Compound  Symmetry  Method  Remark  CdZnIn4O8–CdZnAl4O8 mixing energy (R3m endmembers as reference) [meV per atom]
CdZnAlIn3O8  R3m  LDA  doubtful: the cell and its end members may not have kept one structure  78.06